First-principles data

[DFT-r2SCAN] Li2BaIn2Sn2 in R-3m: average imaginary part of the interband relative permittivity (800–2500 nm) = 17
[DFT-r2SCAN] VWP2 in P-3m1: average imaginary part of the interband relative permittivity (800–2500 nm) = 32